{"formula": "VIr₃ deposited on SiGe(110)", "xc": "r²SCAN", "interfacial energy σ [J/m2]": 0.22}
{"formula": "Mo₃S₄ deposited on 4H-SiC(0001)", "xc": "r2SCAN with HSE06 band edges", "remark": "this method failed its lab check", "n-type Schottky barrier height [eV]": 0.74, "p-type Schottky barrier height [eV]": 2.39}
{"formula": "BaIn₂O₄", "sg": "P2₁/m, #11", "case": "free holes", "xc": "r2SCAN + spin-orbit coupling", "max. power factor/τ (T = 300 K) [×10¹⁰ W/(m K² s)]": 21, "max. power factor/τ (T = 600 K) [×10¹⁰ W/(m K² s)]": 33, "max. power factor/τ (T = 900 K) [×10¹⁰ W/(m K² s)]": 36}
{"formula": "crystalline Mo3ZrN4 on amorphous Al2O3 with 2 O/nm² between them", "xc": "r²SCAN", "remark": "a learned potential made the glass", "Φ_m,vac (separated metal slab) [eV]": 4.783, "rigid work of separation [J/m2]": 3.189}
{"formula": "Ni3PtO", "sg": "Pm-3m", "xc": "r²SCAN", "elastic tensor component C11 [GPa]": 290, "elastic tensor component C12 [GPa]": 107, "elastic tensor component C44 [GPa]": 64.2}
{"formula": "MgAgAs", "sg": "Pnma, #62", "xc": "HSE", "calculated bandgap energy [eV]": 0.0}
{"formula": "Mg₂GaSbN₄", "sg": "Pmn2₁, #31", "case": "Al(Mg) center", "xc": "r2SCAN with HSE06 band edges", "E(+/0) - E_VBM [eV]": 2.61, "E_CBM - E(+/0) [eV]": 0.03}
{"formula": "Li₃CuO₃", "sg": "P4₂/mnm, #136", "case": "temperature: 300 K", "xc": "r²SCAN", "100 × F_cubic/F_harmonic at classical thermal displacements": 19, "percentage contribution of four-phonon processes to the scattering of heat-carrying phonons": 12, "wave-like tunneling share of κ_L in percent": 12}
{"formula": "RuPd4Pt5", "sg": "P4/mmm", "xc": "r²SCAN", "Ru 4d partial density of states at the Fermi level per eV per Ru atom": 1.70, "Pd 4d partial density of states at the Fermi level per eV per Pd atom": 1.36, "Pt 5d partial density of states at the Fermi level per eV per Pt atom": 1.37}
{"formula": "YZrIr₂Al", "sg": "I4̄m2, #119", "xc": "r²SCAN", "crystal density [g cm⁻³]": 9.881, "mean nearest-neighbor separation [Å]": 2.721, "a-axis lattice constant [Å]": 4.130, "lattice parameter c [Å]": 11.65, "mean bond length between the Zr site and its 8 nearest neighbours [Å]": 2.774}
{"formula": "Im3̄m Nb(110) contact to Cmcm Ta₃N₅(001)", "xc": "r2SCAN+rVV10 with HSE06 band edges", "remark": "this method failed a lab check: a barrier's change between two metals on one substrate", "n-type Schottky barrier height [eV]": 0.02, "p-type Schottky barrier height [eV]": 2.22}
{"formula": "PbSnSe₂", "case": "Se(Pb) (q = 0) center in a sheet, pure-element reservoirs, 36-atom supercell", "xc": "r2SCAN+rVV10", "formation energy [eV]": 1.6}
{"formula": "MnGa2S2Se2", "sg": "P1", "case": "neutral Se-on-S antisite (site 1 of 2), 35-atom cell", "xc": "HISS", "calculated largest energy gap near the Fermi level [eV]": 3.237, "calculated highest occupied to lowest unoccupied eigenvalue gap [eV]": 3.237, "net magnetic moment of the simulation cell (spin only) [μ_B]": 25, "highest spin moment of any atom [μ_B]": 4.535}
{"formula": "C4H9N5", "sg": "C2/c", "case": "-1% biaxial strain in the (001) plane", "xc": "r²SCAN", "m_e* [m0]": 4.01}
{"formula": "MgFeBr₄", "sg": "C2/m, #12", "xc": "r2SCAN+U+rVV10", "average volume per atom [Å^3/atom]": 26}
{"formula": "a-As₁₇Se₈₃", "xc": "r²SCAN", "remark": "a learned potential made the glass", "low-frequency dielectric constant": 9.648}
{"formula": "ordered Hf₀.₅Zr₀.₅Ni₂Al", "sg": "P6̄m2, #187", "xc": "r²SCAN", "heat of formation [eV per atom]": -0.6}
{"formula": "Ge2SiSe6", "sg": "C2/c", "xc": "r2SCAN+rVV10", "remark": "without LO-TO splitting", "highest phonon wavenumber at q = 0 (without LO–TO splitting) [cm⁻¹]": 472}
{"formula": "Ti0.75Zr0.25O2", "sg": "Pbca", "case": "random alloy", "xc": "r²SCAN", "mixing energy [meV/atom]": 18.3, "regular solution parameter Ω [eV per shared site]": 0.293, "crystal density [g cm⁻³]": 4.41, "(V − V_Vegard)/V_Vegard [%]": 0.3}
{"formula": "Bi₂GeS", "sg": "I4̄2d, #122", "xc": "HISS", "calculated bandgap energy [eV]": 0.0}
{"formula": "TlRu(SO₄)₂", "sg": "R3̄, #148", "xc": "r²SCAN", "zz component of the Tl electric-field-gradient tensor in its principal axis system [×10²¹ V/m²]": 6.89, "thallium electric field gradient (EFG) asymmetry parameter": 0.00, "zz component of the Ru electric-field-gradient tensor in its principal axis system [×10²¹ V/m²]": 17.9, "ruthenium electric field gradient (EFG) asymmetry parameter": 0.00, "Ru quadrupolar coupling constant C_Q (absolute value) [MHz]": 199, "highest NQR transition frequency for Ru [MHz]": 59.7}
{"formula": "LuAg2Cd", "sg": "Fm-3m", "xc": "r²SCAN", "average volume per atom [Å^3/atom]": 20}
{"formula": "C₄H₁₂O₁₀Sr", "sg": "P1̄, #2", "xc": "r2SCAN+rVV10", "heat of formation [eV per atom]": -1.2}
{"formula": "BaCrV₂O₈", "sg": "P3̄m1, #164", "xc": "r2SCAN+U", "remark": "has imaginary modes; without LO-TO splitting", "highest phonon wavenumber at q = 0 (without LO–TO splitting) [cm⁻¹]": 965}